We ran r2SCAN on a dilute Bi impurity in tetragonal ZnZr₈N₄ (I4/m, tetragonal) and found that its Bi solution enthalpy is -1.36 eV, its solution enthalpy ΔH_sol of Bi at the solid solubility limit is -0.43 eV and its volume change per Bi solute atom is 4.7 Å3.